crystal; space group; theory; cell volume (56 atoms) [Å³]; volume per atom [Å³]
Ba3TiP3; Cmce; r²SCAN+rVV10; 1714; 30.60